hexagonal diamond elemental silicon (No. 194), +2.25% shear, axes [0001] and [11̄00]
functional: r2SCAN meta-GGA
remark: doubtful
electron effective mass m*: 0.27 m₀
experiment: unstrained Si (phase not stated): electron mass = 0.19 m_e (smallest effective mass)

BaHfS3 (R-3c)
functional: MS1
electron effective mass m*: 0.34 m₀

Ba2UCmO6 (Fm-3m)
functional: r2SCAN+U
electron effective mass m*: 2.30 m₀

GaBeKAs₂ (No. 12)
functional: r2SCAN meta-GGA
electron effective mass m*: 0.28 m₀

TaICl₃ (No. 71)
functional: r2SCAN+rVV10
electron effective mass m*: 3.00 m₀

CaBa₄Te₅ (No. 166)
functional: DFT (PBEsol)
electron effective mass m*: 0.35 m₀

LuScTi2O7 (C2)
functional: AM05
remark: doubtful
electron effective mass m*: 3.52 m₀

ZnCdMg₂S₄ (No. 156)
functional: DFT-LDA
electron effective mass m*: 0.19 m₀